Computed values

Compound & Theory & Remark & Result \\
\hline
TaO$_2$(100)/TiSi$_2$(010) [Fddd] interface & r2SCAN+rVV10 & - & separation work 1.73 J/m^2; smallest cross-interface atomic separation 1.74 Å; work function difference (film minus the substrate) 0.821 eV \\
Ni$_3$Sn$_4$(20$\bar{1}$)/WSi$_2$(101) interface & r2SCAN+rVV10 & - & separation work 2.34 J/m^2; smallest cross-interface atomic separation 2.24 Å; work function difference (film minus the substrate) -0.74 eV \\
Zr(0001)/PtGe$_2$(110) interface & r2SCAN+rVV10 & - & separation work 3.41 J/m^2; smallest cross-interface atomic separation 2.66 Å; work function difference (film minus the substrate) -0.18 eV \\
HfW$_2$(100)/HfGe$_2$(010) interface & r2SCAN+rVV10 & - & separation work 4.85 J/m^2; smallest cross-interface atomic separation 2.61 Å; work function difference (film minus the substrate) 0.325 eV \\
Ta$_2$N(0001)/Rb$_2$PtC$_2$(11$\bar{2}$0) interface & r2SCAN+rVV10 & this method failed a lab check: work of separation & separation work 1.73 J/m^2 \\
Pnma TiSi(110) on P21/c MoO2(10-1) & r2SCAN+rVV10 & - & separation work 2.17 J/m^2; smallest cross-interface atomic separation 1.71 Å; work function difference (film minus the substrate) -0.73 eV \\
4H SiC(11$\bar{2}$0)/cubic BN(100) interface & r2SCAN+rVV10 & - & separation work 4.06 J/m^2; smallest cross-interface atomic separation 1.48 Å; interfacial dipole 0.397 eV \\
SrPd$_2$(110)/ZnTe(110) interface & r2SCAN+rVV10 & this method failed a lab check: work of separation & separation work 1.40 J/m^2 \\